Crystal & Symmetry & Method & Remark & Result \\
\hline
triclinic Al$_{5}$Ti$_{3}$O$_{13}$ & P$\bar{1}$, No. 2 & BEEF-vdW & - & unit cell volume (42 atoms) 408.7 Å³; volume per atom 9.730 Å³ \\
PbFI & P4/nmm & r²SCAN & doubtful & cell volume V (Z = 2) 165.3 Å³ \\
VWIn & P3m1 & TPSS & - & unit cell volume (3 atoms) 48.90 Å³ \\
triclinic Ag$_{2}$BiGeO$_{5}$ & P$\bar{1}$, No. 2 & r²SCAN+rVV10 & - & conventional cell volume (Z = 4) 480.6 Å³ \\
Cu3PSe4 & Pmn21 & PBEsol & - & unit cell volume 321.6 Å³; number of formula units Z 2; volume per atom 20.10 Å³ \\
tetragonal Ca$_{2}$Cu$_{2}$CoO$_{2}$S$_{2}$ & I4/mmm, No. 139 & PBEsol & - & cell volume V 247.0 Å³; number of atoms in the cell 18; volume per atom 13.72 Å³ \\
monoclinic Rb$_{2}$GeS$_{3}$ & C2/m, No. 12 & PBEsol & - & conventional cell volume (Z = 4) 720.8 Å³ \\
tetragonal BaCaMo$_{2}$N$_{2}$ & P$\bar{4}$m2, No. 115 & LDA & - & unit cell volume 108.7 Å³; number of formula units Z 1 \\
anticotunnite Mg$_{2}$Si & - & r²SCAN & - & unit cell volume 234.5 Å³; number of formula units Z 4 \\
hexagonal ErSH & P$\bar{6}$m2, No. 187 & SevenNet-l3i5 (machine-learned potential) & - & cell volume 44.25 Å³; number of atoms in the cell 3 \\
TaVCrRu & F-43m & r²SCAN & - & unit cell volume 224.2 Å³; number of formula units Z 4 \\
tetragonal Pd$_{5}$HgSe & P4/mmm, No. 123 & r²SCAN & - & volume of the unit cell (7 atoms) 116.7 Å³ \\